Ta3Mo2 [I4/mmm] / DFT (LDA) / density of states N(E) averaged over approximately E$_{F}$ ± 0.2 eV: 0.898 states/eV per atom
ScSrSb [P4/nmm] / MGGAC / density of states N(E) averaged over approximately E$_{F}$ ± 0.2 eV: 0.741 states/eV per atom
MoHfBa$_{2}$O$_{6}$ [Fm-3m] / AM05 / density of states N(E) averaged over approximately E$_{F}$ ± 0.2 eV: 0.443 states/eV per atom
NiCuScY [F-43m], constrained to the YScIrNi lattice / DFT-PBEsol / density of states N(E) averaged over approximately E$_{F}$ ± 0.2 eV: 0.722 states/eV per atom / mean Fermi velocity ⟨v$_{F}$⟩: 4.590 10⁵ m/s / highest spin magnetic moment among all atomic sites: 0.000 Bohr magnetons / direction-averaged Drude plasma frequency: 5.281 eV / bulk resistivity × MFP, directional mean: 8.748 10⁻¹⁶ Ω m²
Hf5ZrC2P2 [Amm2] / vdW-DF-C09 / density of states N(E) averaged over approximately E$_{F}$ ± 0.2 eV: 0.349 states/eV per atom
LaRuCoB2 [I-4m2], (100) surface, 11.3 Å film / DFT-r2SCAN / density of states N(E) averaged over approximately E$_{F}$ ± 0.2 eV: 0.502 states/eV per atom
MoN [Pnma], -2.4% uniaxial strain along [001] / DFT-PBEsol / density of states N(E) averaged over approximately E$_{F}$ ± 0.2 eV: 0.420 states/eV per atom / energy relative to the unstrained structure: 8.151 meV per atom / applied uniaxial stress (σ > 0 for tension): -11.19 GPa
AuSn2Sb [R-3m], (11-20) surface, 6.3 Å film / DFT-PBEsol / density of states N(E) averaged over approximately E$_{F}$ ± 0.2 eV: 0.505 states/eV per atom
IrLaP [I4$_{1}$md] / DFT-HSE06 / density of states N(E) averaged over approximately E$_{F}$ ± 0.2 eV: 0.427 states/eV per atom
Hf3B4 [Immm], at 5 GPa / v2-sregTM (remark: doubtful: the average over energy may be far from the value at the Fermi level itself, and can even change the other way) / density of states N(E) averaged over approximately E$_{F}$ ± 0.2 eV: 0.354 states/eV per atom
Pt$_{2}$Ta$_{3}$ [I4/mmm] / DFT-PBEsol / density of states N(E) averaged over approximately E$_{F}$ ± 0.2 eV: 0.691 states/eV per atom
FeRu7 [Fm-3m], on the lattice of TiRu7 / SOGGA / density of states N(E) averaged over approximately E$_{F}$ ± 0.2 eV: 1.125 states/eV per atom / spin polarisation in the vicinity of the Fermi level: -12.99 % / highest spin magnetic moment among all atomic sites: 1.847 Bohr magnetons
CoTeBr [Pmmn] / rVV10 (remark: doubtful) / density of states N(E) averaged over approximately E$_{F}$ ± 0.2 eV: 0.455 states/eV per atom / spin polarisation in the vicinity of the Fermi level: -5.74 %
CsCl-type YSb / DFT-HSE06 / density of states N(E) averaged over approximately E$_{F}$ ± 0.2 eV: 0.418 states/eV per atom
SnSeTe [C2/m] / OFR2 (remark: doubtful: the average over energy may be far from the value at the Fermi level itself, and can even change the other way) / density of states N(E) averaged over approximately E$_{F}$ ± 0.2 eV: 0.417 states/eV per atom
In$_{2}$YS$_{3}$ [P-3m1] / TM / density of states N(E) averaged over approximately E$_{F}$ ± 0.2 eV: 0.388 states/eV per atom